Simulation summary

Task: estimate the DFT-r2SCAN result for Ru4CrMn3 (space group Im-3m).
Answer: formation enthalpy -0.05 eV per atom